When Sr3In3Sn2 [Cmcm] is calculated with r²SCAN, the cell volume is 1011 Å³ and the number of atoms in the cell is 32. When CdYSn2 [P4/mmm] is calculated with SCAN, the cell volume (4 atoms) is 97.64 Å³ and the volume per atom is 24.41 Å³. When RhSn2 [Fm-3m] is calculated with GGA-PBEsol, the cell volume (12 atoms) is 252.3 Å³. We ran HSE on NbPd2Al [P4/mmm] and found that its cell volume is 59.98 Å³ and its number of atoms in the cell is 4. When KAlTe2 [P42/m] is calculated with HSE, the cell volume is 397.8 Å³ and the number of atoms in the cell is 8. When ReTcP [Pnma] is calculated with r²SCAN, the cell volume is 161.9 Å³, the number of atoms in the cell is 12 and the volume per atom is 13.49 Å³. When BaCaZn [P-3m1] is calculated with r²SCAN, the cell volume is 246.5 Å³, the number of atoms in the cell is 6 and the volume per atom is 41.09 Å³. When lead hafnate [R-3] is calculated with mBEEF (remark: doubtful: it relaxed to a cell whose proportions differ from the given one's by over 8%), the cell volume (hexagonal axes) is 540.2 Å³ and the number of atoms in the cell is 30. When Lu4O4TeSe [P2/m] is calculated with rev-vdW-DF2, the cell volume (10 atoms) is 171.0 Å³. When CdYPd5AsP [P4mm] is calculated with GGA-PBEsol, the cell volume is 146.6 Å³, the number of formula units Z is 1 and the volume per atom is 16.28 Å³. We ran r²SCAN on zirconium pyrophosphate [Pnnm] and found that its cell volume (Z = 2) is 313.8 Å³. When Rb2CuBrCl3 [Aea2] is calculated with r²SCAN+U+rVV10, the cell volume is 802.8 Å³, the number of formula units Z is 4 and the volume per atom is 28.67 Å³. When YMgAl4 [F-43m] is calculated with HSE, the cell volume is 468.8 Å³, the number of formula units Z is 4 and the volume per atom is 19.54 Å³. We ran r²SCAN on La3Ge7 [Cmmm] and found that its cell volume is 472.4 Å³ and its number of formula units Z is 2. When NaAuGeSe2 [P2/c] is calculated with OFR2, the cell volume (10 atoms) is 243.9 Å³ and the volume per atom is 24.39 Å³. We ran PET-MAD-S 1.6 (machine-learned potential) on Rb2AuCl [R-3m] and found that its cell volume (hexagonal axes, 12 atoms) is 463.4 Å³.